First-principles data

With r2SCAN+rVV10, we obtain for Ca4Bi2O (space group I4/mmm) a calculated minimum direct band gap of 1.468 eV.
Calculations on MgTiRhTl (space group F-43m) with HSE06 yield a calculated minimum direct band gap of 1.509 eV.
Calculations on K2MgTe2 (space group Ibam) with PBEsol+D3(BJ) yield a calculated minimum direct band gap of 2.417 eV.
With HSE06, we obtain for BaSrCu$_{2}$P$_{2}$ (space group P-3m1) (remark: doubtful) a calculated minimum direct band gap of 1.004 eV.